Fe2VO4 in C2/m by r2SCAN+U -> ΔE_hull 7 meV per atom, mass per unit volume 5.00 g/cm3
C6H4O2N2 in P-1, triclinic by r2SCAN+rVV10 -> ΔE_hull 565 meV per atom, atomisation energy per atom 4.99 eV/atom, mass per unit volume 1.62 g/cm3
CmIrH6 in R-3m, rhombohedral by r²SCAN -> ΔE_hull 0.0 meV per atom, atomisation energy per atom 3.62 eV/atom, mass per unit volume 10.54 g/cm3, net magnetic moment 0.00 μB per formula unit, DFT+SOC formation energy -0.493 eV/atom
CsPb2TiCl8 in P-1, triclinic by r2SCAN+U+rVV10 -> ΔE_hull 40 meV per atom, mass per unit volume 4.19 g/cm3, DFT+SOC formation energy -1.661 eV/atom
Ba2CeThS6 in P2_1/c, monoclinic by r2SCAN+rVV10 -> ΔE_hull 37 meV per atom, atomisation energy per atom 5.67 eV/atom, mass per unit volume 4.82 g/cm3, DFT+SOC formation energy -2.307 eV/atom
Ca(H2SO4)2(HSO4)2 in P-1, triclinic by r2SCAN+rVV10 -> ΔE_hull 4 meV per atom, atomisation energy per atom 4.25 eV/atom, mass per unit volume 2.26 g/cm3
CoPdCl4 in C2/c by r2SCAN+U+rVV10 -> ΔE_hull 49 meV per atom, mass per unit volume 3.81 g/cm3
Rb4TlLa3S8 in R-3m, rhombohedral by r2SCAN+rVV10 -> ΔE_hull 54 meV per atom, atomisation energy per atom 4.47 eV/atom, mass per unit volume 4.29 g/cm3, DFT+SOC formation energy -1.784 eV/atom